Calculated properties

| Compound | Space group | Functional | Result |
|---|---|---|---|
| ZnMnS2 | No. 156 | DFT (r2SCAN) | principal component of the electric field gradient at the zinc site 0.138 ×10²¹ V/m²; electric field gradient asymmetry η at the zinc nucleus 0.53; modulus of the zinc nuclear quadrupole coupling e²Qq/h 0.407 MHz; highest Zn NQR frequency 0.116 MHz; principal component of the electric field gradient at the manganese site -0.52 ×10²¹ V/m²; electric field gradient asymmetry η at the manganese nucleus 0.66 |
| NaCaNpBr6 | P-31c | r2SCAN+U | principal component of the electric field gradient at the sodium site 0.037 ×10²¹ V/m²; electric field gradient asymmetry η at the sodium nucleus 0.00; modulus of the sodium nuclear quadrupole coupling e²Qq/h 0.094 MHz; highest Na NQR frequency 0.047 MHz; principal component of the electric field gradient at the calcium site 0.42 ×10²¹ V/m²; electric field gradient asymmetry η at the calcium nucleus 0.00 |
| C9H18Cl2N6OS | P-1 | r2SCAN+rVV10 | principal component of the electric field gradient at the oxygen site -14.2 ×10²¹ V/m²; electric field gradient asymmetry η at the oxygen nucleus 0.71; modulus of the oxygen nuclear quadrupole coupling e²Qq/h 8.82 MHz; highest O NQR frequency 2.45 MHz; principal component of the electric field gradient at the sulfur site 20.0 ×10²¹ V/m²; electric field gradient asymmetry η at the sulfur nucleus 0.98 |
| ZrNbB2 | Amm2 | DFT (r2SCAN) | principal component of the electric field gradient at the zirconium site -2.31 ×10²¹ V/m²; electric field gradient asymmetry η at the zirconium nucleus 0.53; modulus of the zirconium nuclear quadrupole coupling e²Qq/h 9.82 MHz; highest Zr NQR frequency 2.81 MHz; principal component of the electric field gradient at the niobium site -5.38 ×10²¹ V/m²; electric field gradient asymmetry η at the niobium nucleus 0.09 |
| Co2Rh | No. 12 | DFT (r2SCAN) | principal component of the electric field gradient at the rhodium site 1.11 ×10²¹ V/m²; electric field gradient asymmetry η at the rhodium nucleus 0.30 |
| C3H9SBr | No. 11 | r2SCAN+rVV10 | principal component of the electric field gradient at the sulfur site -18.1 ×10²¹ V/m²; electric field gradient asymmetry η at the sulfur nucleus 0.03; modulus of the sulfur nuclear quadrupole coupling e²Qq/h 30.5 MHz; highest S NQR frequency 15.2 MHz; principal component of the electric field gradient at the bromine site -0.85 ×10²¹ V/m²; electric field gradient asymmetry η at the bromine nucleus 0.92 |
| PdPt14Cu | No. 38 | DFT (r2SCAN) | principal component of the electric field gradient at the palladium site 1.26 ×10²¹ V/m²; modulus of the palladium nuclear quadrupole coupling e²Qq/h 20.2 MHz; highest Pd NQR frequency 6.03 MHz; principal component of the electric field gradient at the copper site 0.73 ×10²¹ V/m²; electric field gradient asymmetry η at the copper nucleus 0.06 |
| AmCu2 | No. 191 | DFT (r2SCAN) | principal component of the electric field gradient at the copper site 4.35 ×10²¹ V/m²; electric field gradient asymmetry η at the copper nucleus 0.07; modulus of the copper nuclear quadrupole coupling e²Qq/h 23.2 MHz; highest Cu NQR frequency 11.6 MHz |